Calculated properties

HfInSc in No. 129 | DFT-r2SCAN | unit cell volume 141.4 Å³ | number of formula units Z 2 | volume per atom 23.57 Å³
Ba2Ir3O8 in C2/m | MACE-MPA-0 (machine-learned potential) | unit cell volume (26 atoms) 406.4 Å³ | volume per atom 15.63 Å³
O16Sn7Ti in No. 71 | DFT-HSE06 | unit cell volume (48 atoms) 566.4 Å³
AlB2-type magnesium diboride | DFT-PBE | unit cell volume (Z = 1) 28.83 Å³ | volume per atom 9.609 Å³
Ge2N2O in No. 36 | MACE-MPA-0 (machine-learned potential) | unit cell volume (Z = 4) 283.1 Å³
rhombohedral lanthanum cobaltite | PET-OMat-S (machine-learned potential) | unit cell volume (hexagonal axes) 345.5 Å³ | number of formula units Z 6 | volume per atom 11.52 Å³
rocksalt indium arsenide in No. 225 | DFT-PBE | unit cell volume (Z = 4) 190.4 Å³
GaNbZr in No. 139 | PET-MAD-S 1.6 (machine-learned potential) | unit cell volume 229.7 Å³ | number of formula units Z 4
BrCsF2Ge in No. 11 | r2SCAN+rVV10 | unit cell volume 270.8 Å³ | number of formula units Z 2 | volume per atom 27.08 Å³
CuFeI4 in I222 | r2SCAN+rVV10 | unit cell volume (Z = 2) 416.8 Å³
C5Hf3Zr2 in No. 71 | DFT-PBEsol | unit cell volume 249.1 Å³ | number of formula units Z 2
Al2CsF5O in No. 74 | DFT-HSE06 | unit cell volume 480.6 Å³ | number of formula units Z 4 | volume per atom 13.35 Å³